Ca2HfS4 in Pbam, carriers: electrons / a calculation of masses (PBEsol's bands fitted to HSE06's, without spin-orbit coupling) / HSE06 electron effective mass along the lightest direction 0.25 m0 / m$_{e}$* (HSE06, heaviest direction) 2.85 m0 / density of states effective mass for electrons m$_{de}$ with the HSE06 hybrid functional 0.88 m0 / assured electron density-of-states effective mass (HSE06) 0.88 m0 / electron complexity factor (HSE06) 1.9 / assured HSE06 conduction-band complexity factor 1.9
hexagonal zirconium dichloride in #194, carriers: electrons / a calculation of masses (PBEsol's bands fitted to HSE06's, without spin-orbit coupling) / HSE06 electron effective mass along the lightest direction 0.78 m0 / m$_{e}$* (HSE06, heaviest direction) 0.79 m0 / density of states effective mass for electrons m$_{de}$ with the HSE06 hybrid functional 2.59 m0 / assured electron density-of-states effective mass (HSE06) 2.59 m0 / smallest HSE06 direct gap between the first and second conduction bands near the band edge 0.34 eV / limited electron m*$_{DOS}$ (HSE06) 2.59 m0